DFT results

Within r²SCAN+rVV10, RuK₂ONBr₅ (Pnma) is found to have a potassium electric field gradient (Vzz) of 0.65 ×10²¹ V/m², a η of the EFG at K of 0.75, a K quadrupolar coupling magnitude of 0.945 MHz, a frequency of the uppermost K NQR line of 0.515 MHz, a ruthenium electric field gradient (Vzz) of 3.55 ×10²¹ V/m² and a η of the EFG at Ru of 0.08.
PtCuBa₂O₆ (P-3m1) was studied in r²SCAN, where its magnetization M equals 0.00 Bohr magnetons per atom.
glassy Al₀.₅₄La₀.₄₆O₁.₀₉₁N₀.₂₇₃ was studied in r²SCAN+rVV10 (remark: a learned potential made the glass), where its ρ equals 4.922 g/cm3, its modulus of elasticity equals 100.517 GPa, its mean coordination of the cations equals 5.312, its avg. bond length equals 2.223 angstrom and its energy of formation equals -3.024 eV/atom.
Within PET-OMAD-S (machine-learned potential), HgAuTi₄C₂ (P-6m2) (remark: without LO-TO splitting) is found to have an ω_max(Γ) of 648 cm-1.
RhSrSi (P4/nmm) was studied in HSE06, where its lowest optical-branch frequency at the BZ center (negative for an imaginary mode) equals 92.20 cm-1.
Ca2Mg(PO4)2·2H2O (P-1) (at 600 K) was studied in r²SCAN, where its lattice thermal conductivity κL in the a direction equals 2.4 W m⁻¹ K⁻¹, its lattice thermal conductivity along the b axis equals 2.5 W m⁻¹ K⁻¹ and its phonon thermal conductivity parallel to c equals 2.0 W m⁻¹ K⁻¹.
Within r²SCAN, a neutral C vacancy in Hf4Cr2CN5 (P-3m1) (48-atom cell) is found to have an avg. 1NN radial relaxation around the defect (+ outward, − inward) of 0.048 angstrom and a maximum displacement of a host atom from its unrelaxed position of 0.051 angstrom.
Zr on Dy's site in Cs3Tb2DyS6 (C2/m) (in the growth that favours it most) was studied in r²SCAN+rVV10 with HSE06 band edges (remark: further charges may be stable), where its defect formation energy with EF halfway between the VBM and CBM equals -0.52 eV.
Within r²SCAN with HSE06 band edges, Si-site P (P(Si)) in zircon-type HfSiO₄ (at the allowed chemical potentials that minimize its formation energy) (remark: further charges may be stable) is found to have a defect formation energy with EF halfway between the VBM and CBM of -0.27 eV.
Within r²SCAN, PtAg₆F₁₂ (R-3) is found to have a G of 10.5 GPa, a modulus of elasticity of 29.7 GPa, a Poisson's ratio (μ) of 0.42, a mass density of 6.28 g/cm3, a bulk modulus (K) of 63.1 GPa and a universal elastic anisotropy (AU) of 0.42.
Within r²SCAN, SnAu₈Cu₂ (C2/m) is found to have an avg. Bader charge (Cu) of 0.42 e, an avg. Bader charge (Au) of -0.21 e and an avg. Bader charge (Sn) of 0.87 e.
Al₃Cu₂RhHf₃ (P-62m) was studied in r²SCAN (remark: metallic, and in good metals electrons carry most of the heat), where its bulk-to-shear modulus ratio equals 1.99, its longitudinal sound velocity vL equals 5.13 km/s, its transverse speed of sound equals 2.81 km/s, its average sound velocity equals 3.14 km/s, its ΘD equals 368 K and its minimum phonon thermal conductivity equals 0.93 W m⁻¹ K⁻¹.